Simulation summary

crystal, space group, system, theory, remark, effective mass of electrons [mₑ]
cubic platinum dinitride, "Pa-3, no. 205", "+1.6% biaxial strain in (001), no Poisson relaxation", r2SCAN, -, 0.48
(NH3OH)2SiF6·2H2O, C2/c, -, r2SCAN+rVV10, -, 1.10
tetragonal FeMgO10Si4, "P4/ncc, no. 130", -, r2SCAN+U, -, 40.00
triclinic CH3F2NOS, "P-1, no. 2", under 0.5 GPa, LDA, -, 1.82
monoclinic Ir2NP3, "P2_1, no. 4", -, AM05, -, 1.57
hexagonal Al3CsO21Se8, "P-62c, no. 190", -, r2SCAN, -, 5.50
monoclinic As2Be, "P2_1/c, no. 14", under 5 GPa, PBEsol, doubtful, 0.79
LiBi4Nb3O14, C2/c, -, r2SCAN, -, 3.50
tetragonal Br5ClCs2Hf, "I4mm, no. 107", -, LDA, doubtful, 1.46
RbK2PtO4, I-4m2, -, r2SCAN, -, 7.70
hexagonal GaInS3, "P6_1, no. 169", under 3 GPa, GAM, -, 0.27
trigonal ordered Mg0.5Zn0.5Se, "P3m1, no. 156", +3% uniaxial deformation along [0001], r2SCAN, -, 0.16
orthorhombic CoO5RaY2, "Immm, no. 71", -, r2SCAN+U, -, 0.78
rhombohedral ClHSTi, "R3m, no. 160", "biaxial ε∥ = +1.6%, (0001) plane", LDA, -, 1.36
tetragonal CdHfN2, "I4_1/amd, no. 141", -, LAK, -, 0.24
hexagonal AgCd2F12KLa2, "P-6, no. 174", -, r2SCAN, -, 0.56
triclinic Hg2SSe3Si, "P1, no. 1", -, PBEsol, -, 0.12
SrPbSCl2, P2/m, -, TASK, -, 0.61
monoclinic AlBa2MoO6, "C2/m, no. 12", -, r2SCAN+U, -, 6.60
monoclinic FrKSe5, "Cm, no. 8", -, r2SCAN+rVV10, -, 0.47
TlPbMnCl6, P1, -, r2SCAN+U+rVV10, -, 3.20
monoclinic AlBiO3, "C2/m, no. 12", with the lattice vectors of ScBiO3, r2SCAN, -, 0.78
monoclinic Cd4Mg2SSeTe4, "C2, no. 5", -, r2SCAN, -, 0.12
Cs2TcBr4Cl2, C2/m, -, r2SCAN+rVV10, -, 16.00
tetragonal F2O3Pb2Ti, "P4/nmm, no. 129", -, r2SCAN, -, 0.92
triclinic ordered Cs2Te1.5Se1.5, "P1, no. 1", -, PBEsol, -, 0.59
trigonal ordered Ge0.25Si0.75O2, "P3_221, no. 154", -, r2SCAN, -, 0.56
sulvanite (Cu3S4V), -, -, r2SCAN, -, 2.20
monoclinic Br4P3SbZn4, "Cm, no. 8", -, rev-vdW-DF2, -, 0.24
triclinic Ba7Cd2Li2O40P12, "P-1, no. 2", -, MS-PBEl, -, 1.13
orthorhombic carbon bisulfide, "Cmce, no. 64", -, r2SCAN+rVV10, doubtful, 1.42
Rb2Zr6O13, C2/m, -, r2SCAN, -, 3.00